## Ir1 Pt2 Se6 (C2/m)
r2SCAN+rVV10 results
Pt 5d projected DOS at the Fermi level (states/eV per Pt atom): 0.097
Ir 5d projected DOS at the Fermi level (states/eV per Ir atom): 0.61
Se 4p projected DOS at the Fermi level (states/eV per Se atom): 0.32

## Br4 Cl2 K2 V1 (C2/m)
r2SCAN+U+rVV10 results
per-atom electron population of the occupied Cl(3p) states: 5.4
VBM-referenced center of mass of the occupied Cl 3p partial DOS: -2.52 eV

## NaAlS2 (I-42d)
GGA-PBEsol results
atomic volume: 22.3 A^3/atom

## C$_{10}$H$_{16}$BrN$_3$ (Cc)
r2SCAN+rVV10 results
energy above the ground-state hull: 100 meV per atom
E$_{coh}$: 4.53 eV atom⁻¹
density: 1.48 g/cc

## Cs1 Mo2 O8 Tl3 (P-3m1)
r2SCAN+rVV10 results
ΔH$_f$: -1.84 eV atom⁻¹

## (NH$_4$)$_2$CrF$_5$·6H$_2$O (P-3c1)
r2SCAN+U+rVV10 results
hole effective mass along the c axis: 5.4 m_e

## As1 Os1 Zr1 (P-62m), (11-21)-oriented surface, OsAs-terminated, with Zr beneath
r²SCAN results
WF: 4.42 eV

## ScAl3N4 (Cm), Al vacancy, site 2a at 0.24 0 0.9
r2SCAN with HSE06 band edges results
number of singly occupied orbitals in the +3 charge state: 0.00
number of singly occupied orbitals in the +2 charge state: 1
number of singly occupied orbitals in the +1 charge state: 0.00
number of singly occupied orbitals in the 0 charge state: 3
number of singly occupied orbitals in the -1 charge state: 2
number of singly occupied orbitals in the -2 charge state: 1

## Ag1 Rh4 Zn5 (P4/mmm)
r²SCAN results
maximum ρλ over the transport axes: 21.1 ×10⁻¹⁶ Ω m²

## Ba3 In2 O11 Zn5 (F-43m), (110)-oriented surface, terminated by ZnO$_2$ (out of Zn$_3$InO$_6$), with 2 Ba, O, Zn$_2$InO$_4$ (out of Zn$_3$InO$_6$) and Ba$_2$Zn$_4$In$_2$O$_8$ beneath, from the bulk band edges
r²SCAN results
surface IP: 5.35 eV

## SmRhGe (Pnma)
r²SCAN results
average imaginary part of the interband relative permittivity (800–2500 nm): 30

## As2 Ge1 Pb1 (Fdd2)
GGA-PBEsol results
N(E) within ~0.2 eV of E$_F$: 0.370 states/eV per atom

## BaBi3 (Pm-3m)
PBEsol + SOC results
superconducting gap Δ: 0.87 meV
relative variation of the superconducting energy gap Δ: 19 %
London penetration depth λ$_L$: 66 nm
coherence length: 69 nm
phonon-enhanced Sommerfeld coefficient: 13 mJ/(K² mol of formula units)
total DOS at the Fermi level (both spins): 0.58 per eV per atom

## Ga1 Ru4 V3 (Pmmm)
r²SCAN results
free-carrier plasma frequency: 3.95 eV
v$_F$,rms: 3.06 ×10⁵ m/s
interconnect figure of merit ρλ: 11.0 ×10⁻¹⁶ Ω m²
min. plasma freq.: 2.31 eV
Drude plasma energy (maximum over directions): 4.64 eV
resistivity × MFP along the best axis: 8.18 ×10⁻¹⁶ Ω m²

## Al1 Au4 Ba1 Ga2 (R-3m)
r²SCAN results
per-atom electron population of the occupied Ga(4p) states: 2.4
centroid of the occupied Ga 4p PDOS (E$_F$ = 0): -3.34 eV
per-atom electron population of the occupied Al(3p) states: 2.3
centroid of the occupied Al 3p PDOS (E$_F$ = 0): -4.76 eV

## LiZn2GeO3N (Pmn21)
HSE results
calculated direct band gap: 3.44 eV
density: 4.89 g/cc
energy above the convex hull of competing phases: 65 meV per atom